Formula & Method & Volume of the conventional unit cell (Z = 4) [Å³] \\
\hline
elpasolite Cs$_2$NaSmF$_6$ & r²SCAN & 759.2 \\